First-principles data

- GdCo2Si2 in I4/mmm: r²SCAN logarithmic derivative of the magnetic moment with respect to volume -0.05, bulk modulus (K) 151 GPa
- trigonal BaPdRhO6 in P312, No. 149: r²SCAN magnetic moment per atom 0.00 μB/atom
- InGa5Sb6 in P31m: PET-OMAD-S (machine-learned potential) lowest zone-center optical phonon frequency (negative if imaginary) 36.55 cm^-1, Tr(κ_L)/3 at 300 K 11.23 W/(m·K), lattice thermal conductivity perpendicular to the c axis at 300 K 11.13 W/(m·K), c-axis lattice thermal conductivity at 300 K 11.41 W/(m·K), average κ_L at 300 K (isotopically pure) 11.32 W/(m·K)
- triclinic Cu3Nb2O8 in P-1, No. 2, V_Cu migration, ion charge: 2, path: the easiest: HSE06 on a learned potential's paths migration barrier 0.87 eV
- monoclinic Pb2(SO4)F2 in C2/c, No. 15, fluorine interstitial (F_i): r2SCAN with HSE06 band edges (remark: further charges may be stable) unpaired electron number in the q = 0 state 1, unpaired electron number in the q = -1 state 0.00
- orthorhombic MnCoB2(021) in Pmc21, No. 26: r²SCAN E_surf 2.36 J/m²
- Tl3Y2BiSe6 in C2/m: HSE06 calculated minimum direct band gap 2.05 eV, bandgap calculated with spin–orbit coupling (SOC) 0.72 eV, calculated lowest direct bandgap including spin-orbit interaction 1.46 eV
- orthorhombic V4WRu3 in Pmmm, No. 47: r²SCAN logarithmic derivative of the magnetic moment with respect to volume 5.86, bulk modulus (K) 260 GPa
- tetragonal La2Pd4AlGe3 in P-4m2, No. 115: r²SCAN real dielectric function ε_1(633 nm) -2.5, ε_2 at 633 nm 13
- rhombohedral Tl3Ce3PaS8 in R-3m, No. 166: r2SCAN+rVV10 largest sphere-integrated spin magnetisation 1.00 μ_B
- HfMnAu4 in P4/mmm: r²SCAN lowest zone-center optical phonon frequency (negative if imaginary) 56.78 cm^-1
- trigonal Ba3MgTa2O9 in P-3m1, No. 164, hole carriers: HSE06 with spin–orbit coupling peak thermoelectric power factor per relaxation time at 300 K 34 ×10¹⁰ W/(m K² s), peak thermoelectric power factor per relaxation time at 600 K 53 ×10¹⁰ W/(m K² s), peak thermoelectric power factor per relaxation time at 900 K 60 ×10¹⁰ W/(m K² s)
- Hf3Zr3Rh4Cu2 in I4/mmm: vdW-DF-cx (remark: doubtful: it includes the strain energy of another functional's geometry) Hf3Rh2Cu–Zr3Rh2Cu mixing energy (P4/mmm endmembers as reference) 1.515 meV per atom
- orthorhombic BaCu3 in Pmmn, No. 59: r²SCAN ρ × λ (worst axis) 43.5 ×10⁻¹⁶ Ω m²
- monoclinic Lu2Si2O7 in P21/c, No. 14: r2SCAN shifted to the HSE06 gap refractive index at 589 nm in a direction 9° from the a axis 1.73, refractive index at 589 nm for light polarized nearly perpendicular to the ab plane 1.77, refractive index along the b axis at 589 nm 1.77 [experiment: Lu2Si2O7 (C2/m): refractive index = 1.74 (Ce-doped)]
- pyrite-type RuS2 in Pa-3: r2SCAN+D3 formation energy per atom -0.75 eV/atom [experiment: formation enthalpy = -47 kcal/mol (298 K)]
- monoclinic ordered BeGeAs0.5P1.5 in C2, No. 5: r²SCAN c_v at 298 K 0.484 J g⁻¹ K⁻¹
- orthorhombic ScZr3Pt2 in Pmc21, No. 26: r²SCAN DOS(E_F) 0.48 per eV per atom
- tetragonal Ag2CuPTe4 in I-4, No. 82, hole carriers: r2SCAN with spin–orbit coupling (remark: The undoped crystal's own electrons and holes change the coefficient by 10 μV/K or more up to 10¹⁹ per cm³ at 300 K, up to 10²⁰ at 600 K and up to 10²⁰ at 900 K, and the second set's often at heavier doping and lower temperature too. Those values hang on the overlap, and on giving electrons and holes the same relaxation time. r2SCAN can close a real gap. HSE06 gives these bands a gap of 0.37 eV) 300 K Seebeck coefficient when doped to 1e+18 carriers per cubic centimeter 3 μV/K, 300 K Seebeck coefficient when doped to 1e+19 carriers per cubic centimeter 38 μV/K, 300 K Seebeck coefficient when doped to 1e+20 carriers per cubic centimeter 79 μV/K, 300 K Seebeck coefficient when doped to 1e+21 carriers per cubic centimeter 40 μV/K
- triclinic C24H34N2O2Si2 in P-1, No. 2: r2SCAN+rVV10 elastic stiffness C11 16.4 GPa, elastic stiffness C12 8.3 GPa, elastic stiffness C13 8.8 GPa, elastic stiffness C22 20.3 GPa, elastic stiffness C23 9.1 GPa, elastic stiffness C33 15.5 GPa
- tetragonal NiPd6Ga in P4/mmm, No. 123: r²SCAN ρ_calc 11.11 g/cm^3, formation energy ΔE_cp relative to the most competing phases 65 meV per atom, cohesive energy E_c 4.21 eV/atom, density of states at the Fermi level 1.04 per eV per atom
- triclinic Nb3WO6 in P1, No. 1, neutral oxygen vacancy (V_O) (site 1 of 2), 30-site supercell: SG4 (remark: doubtful: the cells may differ in a second way, such as a distortion that only some of them made, so their differences needn't come from the stated change) average DOS within approximately ±0.4 eV of the Fermi level 0.480 states/eV per atom
- rhombohedral Zr2VGa3 in R-3m, No. 166: PBEsol+DMFT largest long-lived d-shell local moment in the paramagnetic state 0.872 μ_B, highest instantaneous on-site magnetic moment of the d electrons 2.096 μ_B, m*/m_band 1.514
- monoclinic (N2H6)(H2PO4)2 in P21/c, No. 14: r2SCAN+rVV10 E above hull 63 meV per atom, cohesive energy E_c 4.14 eV/atom, ρ_calc 2.09 g/cm^3